Simulation summary

r²SCAN+U gives SrV6O11 (space group Cc, #9) a mean on site force constant (Sr) of 73 N/m, a mean on site force constant (V) of 304 N/m and a mean on site force constant (O) of 198 N/m.